First-principles data

With PBE, we obtain for rock-salt CsH (Fm-3m) a calculated density of 3.34 g/cm3, an energy relative to competing phases of -161 meV per atom and an E_coh of 1.65 eV per atom. Experimentally, it has a density of 3.42 g/cm³ (cubic, 298 K) and a cohesive energy of 82 kcal/mol, or 1.78 eV per atom.